Simulation summary

tetragonal Ga4Nb2Y (No. 139)
functional: r2SCAN meta-GGA
distance to the convex hull: 26 meV per atom
cohesive energy: 4.60 eV per atom
Fermi-level density of states: 0.37 per eV per atom
Sommerfeld parameter γ from the bare DOS at E_F: 6.09 mJ/(mol K²)
theoretical density: 7.32 g/cm^3

rhombohedral Nb3ZrCa4N8 (No. 166)
functional: r2SCAN meta-GGA
distance to the convex hull: 22 meV per atom
cohesive energy: 5.95 eV per atom
Fermi-level density of states: 0.31 per eV per atom
Sommerfeld parameter γ from the bare DOS at E_F: 11.5 mJ/(mol K²)
theoretical density: 5.39 g/cm^3

Fe4Ge (I4/m)
functional: r2SCAN meta-GGA
distance to the convex hull: 36 meV per atom
cohesive energy: 4.54 eV per atom
Fermi-level density of states: 0.54 per eV per atom
Sommerfeld parameter γ from the bare DOS at E_F: 6.40 mJ/(mol K²)
theoretical density: 8.09 g/cm^3

trigonal MoTa2Se2S4 (No. 156)
functional: r²SCAN+rVV10
distance to the convex hull: 8 meV per atom
cohesive energy: 5.54 eV per atom
Fermi-level density of states: 0.41 per eV per atom
Sommerfeld parameter γ from the bare DOS at E_F: 8.73 mJ/(mol K²)
theoretical density: 6.68 g/cm^3
heat of formation with spin-orbit effects included: -1.046 eV per atom

CrNiRhPt (Pmmm)
functional: r2SCAN meta-GGA
distance to the convex hull: 41 meV per atom
cohesive energy: 5.01 eV per atom
Fermi-level density of states: 1.05 per eV per atom
Sommerfeld parameter γ from the bare DOS at E_F: 9.92 mJ/(mol K²)
theoretical density: 12.79 g/cm^3
heat of formation with spin-orbit effects included: -0.197 eV per atom

monoclinic Ti4Sc2Si3N3 (No. 15)
functional: r2SCAN meta-GGA
distance to the convex hull: 111 meV per atom
cohesive energy: 5.94 eV per atom
Fermi-level density of states: 0.45 per eV per atom
Sommerfeld parameter γ from the bare DOS at E_F: 12.7 mJ/(mol K²)
theoretical density: 4.32 g/cm^3

tetragonal Bi2SnPd7As2 (No. 139)
functional: r2SCAN meta-GGA
distance to the convex hull: 34 meV per atom
cohesive energy: 3.89 eV per atom
Fermi-level density of states: 0.29 per eV per atom
Sommerfeld parameter γ from the bare DOS at E_F: 8.3 mJ/(mol K²)
theoretical density: 9.95 g/cm^3
heat of formation with spin-orbit effects included: -0.352 eV per atom

orthorhombic Ga3AuTi12 (No. 47)
functional: r2SCAN meta-GGA
distance to the convex hull: 0.0 meV per atom
cohesive energy: 4.62 eV per atom
Fermi-level density of states: 0.65 per eV per atom
Sommerfeld parameter γ from the bare DOS at E_F: 24.3 mJ/(mol K²)
theoretical density: 6.26 g/cm^3
heat of formation with spin-orbit effects included: -0.368 eV per atom

monoclinic GaRhLa2 (No. 11)
functional: r2SCAN meta-GGA
distance to the convex hull: 39 meV per atom
cohesive energy: 4.75 eV per atom
Fermi-level density of states: 0.74 per eV per atom
Sommerfeld parameter γ from the bare DOS at E_F: 6.96 mJ/(mol K²)
theoretical density: 7.13 g/cm^3

tetragonal In2CuNiLa (No. 129)
functional: r2SCAN meta-GGA
distance to the convex hull: 58 meV per atom
cohesive energy: 3.83 eV per atom
Fermi-level density of states: 0.68 per eV per atom
Sommerfeld parameter γ from the bare DOS at E_F: 8.05 mJ/(mol K²)
theoretical density: 7.75 g/cm^3

trigonal Sn2Zr8C3N3 (No. 164)
functional: r2SCAN meta-GGA
distance to the convex hull: 44 meV per atom
cohesive energy: 6.85 eV per atom
Fermi-level density of states: 0.28 per eV per atom
Sommerfeld parameter γ from the bare DOS at E_F: 10.4 mJ/(mol K²)
theoretical density: 7.19 g/cm^3
heat of formation with spin-orbit effects included: -1.268 eV per atom

Zr4RuRh3 (P4/mmm)
functional: r2SCAN meta-GGA
distance to the convex hull: 59 meV per atom
cohesive energy: 6.45 eV per atom
Fermi-level density of states: 0.83 per eV per atom
Sommerfeld parameter γ from the bare DOS at E_F: 15.68 mJ/(mol K²)
theoretical density: 9.16 g/cm^3